First-principles data

Crystal  Symmetry  System  Functional  Depth of empty surface states below the conduction band minimum [eV]  Isotropic part of the surface stress tensor (positive for tension) [N/m]
Y4CrOS6 (110)  #31  a half layer of Cr termination above 2 S  r2SCAN  0.28  2.0
La2NCl3 (110)  #72  a half layer of Cl termination above Cl  r2SCAN  0.14  0.3